DFT results

According to r2SCAN, NaNdP2S6 (P-1) has an energy separation ΔE to the next valence band of 0.02 eV.
At the r2SCAN level, Sn6As4OS (P1) shows a cell volume per atom of 23.9 A^3/atom.
According to r²SCAN+rVV10, Bi2Sn3Te2S4 (R-3m) has a Sn–S nearest-neighbor distance of 2.89 Å, a Bi–S nearest-neighbor distance of 3.01 Å and a Bi–Te nearest-neighbor distance of 3.01 Å.
At the r2SCAN level, Ti6C2ON3 (C2/m) shows a DOS at EF of 0.26 per eV per atom.
At the r2SCAN level, ScFe2GeC (Cmcm) shows a 3d orbital population per Sc atom (occupied states) of 1.8, a barycentre of the filled part of the Sc 3d band referenced to the Fermi energy of -2.86 eV, a 3d orbital population per Fe atom (occupied states) of 6.8, a barycentre of the filled part of the Fe 3d band referenced to the Fermi energy of -2.83 eV, a 4s orbital population per Ge atom (occupied states) of 1.4 and a barycentre of the filled part of the Ge 4s band referenced to the Fermi energy of -9.86 eV.
According to r2SCAN, neutral antisite Ga on the Al sublattice in InGaAl2P4 (I-42m) (periodic cell with 40 atoms) has an average outward movement of the atoms coordinating the defect site of -0.001 Å and a greatest distance moved by any host atom of 0.004 Å.
At the r2SCAN level, V5Mn4Rh (P4/mmm) shows a reflectance at a wavelength of 450 nm of 48 %, a reflectance at a wavelength of 550 nm of 48 %, a reflectance at a wavelength of 633 nm of 53 % and a reflectance at a wavelength of 650 nm of 54 %.
At the OFR2 level, Sc3GaAlSb5 (Imm2) shows a hole eff. mass (directional harmonic avg.) of 0.780 m_e.
According to HSE06, Ge vacancy in rutile GeO2 (P42/mnm) (remark: v_Ge(-4) may not be converged; v_Ge can rearrange into a lower defect) has a defect magnetic moment μ in the q = -4 state of 0 μB.
According to r2SCAN, RuNbO4 (I4_1md) has a Vzz(Ru) of 7.54 ×10²¹ V/m², a ruthenium electric field gradient (EFG) asymmetry parameter of 0.06, an absolute value of eQV_zz/h at the ruthenium nucleus of 83.9 MHz, a highest Ru NQR frequency of 25.1 MHz, a Vzz(Nb) of -7.57 ×10²¹ V/m² and a niobium electric field gradient (EFG) asymmetry parameter of 0.30.
At the revTPSS level, CaPd2Sb (R-3m) shows a cell volume per atom of 21.0 A^3/atom.
At the r2SCAN level, Sr2GdOsO6 (P2_1/c) shows a magnetic moment per atom of 0.00 Bohr magnetons per atom.
According to r2SCAN, Ca2Pd2Cd (Immm) has a single-crystal elastic constant C44 of 17.7 GPa, a single-crystal elastic constant C55 of 23.6 GPa and a single-crystal elastic constant C66 of 30.9 GPa.
According to r²SCAN with HSE06 band edges, V on W's site in NaW2O5(AsO4) (P212121) (site 4a at 0.11 0.11 0.65, in the growth that favours it most) has a charge-state +2 formation energy (EF at the VB maximum) of -1.06 eV and a charge-state -1 formation energy (EF at the VB maximum) of 2.71 eV.
At the HSE06 level, CoPtCu4 (P-3m1) (remark: doubtful: it includes the strain energy of another functional's geometry) shows a formation energy per atom of -0.04 eV atom⁻¹.
According to MACE-MPA-0 (machine-learned potential), the (110) facet of NaO (Cmce) (6.4 Å thick layer) has a specific surface energy of 0.50 J m-2.
According to r2SCAN, SrCr2O4 (Pmmn) has a calculated density of 4.86 g/cm³, an energy above the lowest-energy combination of other phases of -59 meV/atom and a cohesive energy of 5.56 eV atom⁻¹.
According to r2SCAN, MgZrRhAl (F-43m) has a maximum longitudinal piezoelectric coefficient e33* of 1.23 C m⁻², a maximum longitudinal piezoelectric strain constant of 6.7 pC/N, a highest piezoelectric d constant for shear deformation of 11.7 pC/N, an abs(dh) of 0.0 pC/N, a piezoelectric voltage constant g33 maximized over crystal orientation of 18.9 mV m/N and a maximum k_t² of 1.7 %.
According to r2SCAN, Mg2PtAu4 (I4/mmm) has a bulk modulus B0 of 125 GPa.
At the DD-RSH-CAM level, S vacancy in WMoS4 (P-6m2) (site 2g at 0 0 0.38) shows a charge-state transition level (−/0) referenced to the VBM of 0.91 eV and a charge-state transition level (−/0) under the CBM of 0.52 eV.
At the r²SCAN+rVV10 level, CsK2AgO (P4/mmm) shows a density of states effective mass for electrons of 0.44 m_e, a 300 K effective density of conduction-band states NC of 7.3e+18 per cm³, a spacing of the two lowest CBs of 2.49 eV, a mh of 1.2 m_e, a density of states effective mass of holes of 4.1 m_e and an effective density of states at the valence band edge at 300 K of 2.1e+20 per cm³.
At the r²SCAN+rVV10 level, RbSrPuBr6 (P-31c) shows a Pu–Br nearest-neighbor distance of 2.88 Å, a Sr–Br nearest-neighbor distance of 3.04 Å and a Rb–Br nearest-neighbor distance of 3.38 Å.
According to r²SCAN+rVV10, BiInTe (P-3m1) has a bulk modulus B0 of 24 GPa.
According to r²SCAN with spin–orbit coupling, cubic double perovskite Ba2ZnUO6 has a SOC-corrected r2SCAN band gap of 1.63 eV.